First-principles data

hybrid DFT (HSE06) gives YbCoH4 (Cmcm) a theoretical band gap in one spin channel of 4.26 eV.
hybrid DFT (HSE06) gives LiBaRu2O8 (C2/m) a theoretical band gap in one spin channel of 3.69 eV.
hybrid DFT (HSE06) gives Ca2RhO3 (Immm) a theoretical band gap in one spin channel of 2.41 eV.
hybrid DFT (HSE06) predicts that orthorhombic BaGdO₃ (Imma) has a theoretical band gap in one spin channel of 6.65 eV.